Simulation summary

We ran r2SCAN on epsilon-Ti2N and found that its density is 4.95 g/cm^3, its formation energy with respect to competing phases is -52 meV atom⁻¹, its crystal binding energy relative to isolated atoms is 6.18 eV atom⁻¹ and its total DOS at the Fermi energy is 0.45 per eV per atom. Experimentally, it has a density of 4.913 g/cm³ (X-ray density).

When marcasite-type OsSb2 is calculated with rev-vdW-DF2, the density is 11.00 g/cm^3. When OsSb2 (Pnnm) is measured, the density is 11.291 g/cm³ (loellingite).

We ran r2SCAN+rVV10 on KSn3SbTe5 [R3m] and found that its static relative permittivity is 126.0.

We ran r2SCAN on Na3Nb3O6(BO3)2 [Cm, #8] and found that its density is 3.91 g/cm^3, its formation energy with respect to competing phases is 22 meV atom⁻¹ and its crystal binding energy relative to isolated atoms is 6.14 eV atom⁻¹.

When a (10-12) slab of scandium gold silicide (ScAuSi) [P-6m2, #187] is calculated with PBE, the surface energy σ is 1.26 J m-2.

When calcium praseodymium oxide (CaPr2O4) [Pbam, #55] is calculated with r2SCAN, the cell volume per atom is 15.5 Å3/atom.

We ran r2SCAN on TiNb2Al intermetallic [I4/mmm, #139] and found that its formation energy per atom is -0.21 eV atom⁻¹.

We ran r2SCAN on UO2Br2 [Pnma, #62] and found that its net spin moment is 0.00 μB per atom.